DFT results

Q: What does r2SCAN give for Fe0.69Co0.16Sc0.15 metallic glass (remark: a learned potential made the glass; some cells are partly ordered)?
A: The mass density (ρ) is 6.79 g/cm3.